Computed values

C$_2$Lu$_2$Te (space group C2/m) / r2SCAN+rVV10 / magnetic moment 0.00 μ_B/atom
ClMgRuY$_2$ (space group P4/nmm) / r2SCAN+rVV10 (remark: the magnetic order is undecided) / magnetic moment 0.04 μ_B/atom
CsPd4Sb2 (space group Cmmm) / r2SCAN+rVV10 / magnetic moment 0.00 μ_B/atom
Bi$_3$PbRb$_3$ (space group Cm) / DFT-r2SCAN / magnetic moment 0.00 μ_B/atom
Cs2MnCl6 (space group Fm-3m) / r2SCAN+U / magnetic moment 0.00 μ_B/atom
Ba$_2$O$_6$SbSn (space group Fm$\bar{3}$m) / DFT-r2SCAN / magnetic moment 0.00 μ_B/atom
scheelite-type IO$_4$Rb / DFT-PBE / magnetic moment 0.00 μ_B/atom
B$_{14}$Se$_5$ (space group P1) / r2SCAN+rVV10 / magnetic moment 0.00 μ_B/atom
LiAc(SO4)2 (space group P-3m1) / DFT-r2SCAN / magnetic moment 0.00 μ_B/atom
CN2S2Cl2 (space group C2/m) / r2SCAN+D4 / magnetic moment 0.00 μ_B/atom
CaN$_8$ (space group I4/mmm) / DFT-r2SCAN / magnetic moment 0.00 μ_B/atom
Ba3AuH5 (space group P4/mmm) / DFT-r2SCAN / magnetic moment 0.00 μ_B/atom